DFT results

We ran r²SCAN+U on LaMgNiFeO$_6$ (space group Pc) and found that its heat of formation is -2.18 eV atom⁻¹.
We ran r2SCAN on Ba$_4$LaBi$_3$O$_{12}$ (space group Im-3m) and found that its asymmetry parameter η of the Bi EFG tensor is 0.00, its modulus of the bismuth nuclear quadrupole coupling e²Qq/h is 312 MHz and its frequency of the uppermost Bi NQR line is 52.0 MHz.
We ran r²SCAN+rVV10 on I4/mmm SrO2(001) on Fm-3m SnTe(100) and found that its work of separation per unit area is 0.40 J/m2, its shortest interatomic distance across the interface is 3.04 Å and its interface dipole Δ is -0.36 eV.
When TiSnPtSe6 (space group P3m1) (+2.4% biaxial strain in the (0001) plane) is calculated with rVV10, the min. optical phonon freq. at Γ (imag. as negative) is 22.79 cm-1.